Al2Ti4CO (P-3m1, no. 164) by r²SCAN => average QTAIM charge of Ti 1.29 e, average QTAIM charge of Al -0.81 e, average QTAIM charge of C -2.04 e, average QTAIM charge of O -1.50 e
C13H17NO (P2_1, no. 4) by r²SCAN+rVV10 => average QTAIM charge of C 0.14 e, average QTAIM charge of H 0.05 e, average QTAIM charge of O -1.26 e, average QTAIM charge of N -1.31 e
BaGeTe3 (C2/m) by r²SCAN+rVV10 => average QTAIM charge of Ba 1.44 e, average QTAIM charge of Ge 0.46 e, average QTAIM charge of Te -0.63 e
In5Au3Mg (C2/c, no. 15) by r²SCAN => average QTAIM charge of Mg 1.57 e, average QTAIM charge of Au -1.38 e, average QTAIM charge of In 0.51 e
CsTiI3 (C2/c) by r²SCAN+U+rVV10 => average QTAIM charge of Cs 0.85 e, average QTAIM charge of Ti 1.35 e, average QTAIM charge of I -0.73 e
InCoLa2O6 (P2_1/c, no. 14) by r²SCAN+U => average QTAIM charge of La 2.15 e, average QTAIM charge of Co 1.52 e, average QTAIM charge of In 1.93 e, average QTAIM charge of O -1.29 e
C14H22O4 (P-1, no. 2) by r²SCAN+rVV10 => average QTAIM charge of C 0.25 e, average QTAIM charge of H 0.06 e, average QTAIM charge of O -1.18 e
In4Sr3Ge4 (Immm, no. 71) by r²SCAN => average QTAIM charge of Sr 1.37 e, average QTAIM charge of In -0.03 e, average QTAIM charge of Ge -1.00 e
CuSeO3 (copper selenite) (C2/m, no. 12) by r²SCAN+U+rVV10 => average QTAIM charge of Cu 1.23 e, average QTAIM charge of Se 2.10 e, average QTAIM charge of O -1.11 e
RuB2 (ruthenium diboride) (Pmmn, no. 59) by r²SCAN => average QTAIM charge of Ru 0.17 e, average QTAIM charge of B -0.08 e
Ba3NI3 (C2/m, no. 12) by r²SCAN+rVV10 => average QTAIM charge of Ba 1.40 e, average QTAIM charge of N -1.80 e, average QTAIM charge of I -0.80 e
RhAg2TlBr6 (R-3, no. 148) by r²SCAN+rVV10 => average QTAIM charge of Tl 0.68 e, average QTAIM charge of Ag 0.50 e, average QTAIM charge of Rh 0.74 e, average QTAIM charge of Br -0.40 e
Au4Si (Im-3m, no. 229) by r²SCAN => average QTAIM charge of Au -0.24 e, average QTAIM charge of Si 0.98 e
K2SiTe3O12 (R-3m, no. 166) by r²SCAN => average QTAIM charge of K 0.91 e, average QTAIM charge of Si 3.36 e, average QTAIM charge of Te 3.51 e, average QTAIM charge of O -1.31 e
Mg3Ce (Fm-3m, no. 225) by r²SCAN => average QTAIM charge of Ce 0.46 e, average QTAIM charge of Mg -0.15 e
Ba2Pt4ZnIn3 (P-4m2) by r²SCAN => average QTAIM charge of Ba 1.33 e, average QTAIM charge of Pt -1.17 e, average QTAIM charge of Zn 0.33 e, average QTAIM charge of In 0.55 e